Computed values

DFT (r2SCAN) run on Sr3Ca2Cu [Immm] finished: shear modulus = 9.0 GPa, Young's modulus = 22.9 GPa, ν = 0.27, mass density = 2.54 g/cm³, bulk modulus under hydrostatic loading = 16.3 GPa, universal anisotropy index A^U = 0.86
r2SCAN+rVV10 run on a-Te64Ga30Sn6 (remark: a learned potential made the glass) finished: ρ = 5.454 g/cm³, Young's modulus = 25.146 GPa, CN_avg = 3.020, average nearest-neighbor bond length = 2.716 Å, formation energy per atom = -0.233 eV per atom
r2SCAN+SOC run on Ti3Pt2Ga [P4/mmm, #123] finished: formation energy per atom = -0.8 eV per atom
DFT (r2SCAN) run on Hf2NbGe6 [C222, #21] finished: avg. Bader charge (Hf) = 1.42 e, avg. Bader charge (Nb) = 0.95 e, avg. Bader charge (Ge) = -0.63 e
DFT (r2SCAN) run on Ti5Ga2P2 [Cmce] finished: volume-normalized absorption cross section of a small nanosphere in water (400–700 nm) = 14 μm²/μm³, volume-normalized absorption cross section of a small nanosphere in water (700–1350 nm) = 5.1 μm²/μm³
r2SCAN with HSE06 band edges run on Ca11Al14O32 [C2, #5], O interstitial finished: ZPL for capture of a valence-band hole (initial charge state -1) = 2.59 eV, Franck-Condon shift d_FC for capture of a hole by a center of charge -1 = 3.10 eV
PET-OMat-S (machine-learned potential) run on IrCo2Ni8 [C2/m, #12], [010] axis strained uniaxially by -1% finished: total energy per atom referenced to zero strain = 0.529 meV/atom, σ_uniaxial (tensile > 0) = -1.503 GPa
r2SCAN with the coupling to phonons run on KSc3Se4 [P63/mmc, #194] finished: linear specific heat coefficient γ_el (r2SCAN, incl. any SOC correction) = 14.87 mJ/(mol K²)
DFT (r2SCAN) run on Hf2TiPd4As4 [Pm, #6] finished: elastic tensor component C44 = 56.8 GPa, elastic tensor component C55 = 52.9 GPa, elastic tensor component C66 = 69.6 GPa, elastic tensor component C15 = 3.2 GPa, elastic tensor component C25 = -0.8 GPa, elastic tensor component C35 = 5.4 GPa
hybrid DFT (HSE06) run on MgTe0.625Se0.375 [P63mc, #186], disordered solid solution finished: calculated E_gap with SO coupling = 2.90 eV, calculated band gap bowing parameter = 1.66 eV
DFT (r2SCAN) run on Zr2Ni4AlSb [P-3m1, #164] finished: unscreened Drude ħω_p = 3.45 eV, minimum unscreened plasma energy over polarizations = 1.91 eV, first (lowest) plasmon energy = 15.44 eV, opaque-surface solar absorptance α_sol = 50 %, visible transmittance T_vis at a film thickness of 10 nm = 22 %, spectral width of the hyperbolic regime = 0.00 eV
DFT (r2SCAN) run on FeRh2Pt [P4/mmm, #123] finished: logarithmic volume derivative of the magnetic moment = 0.47, bulk modulus under hydrostatic loading = 248 GPa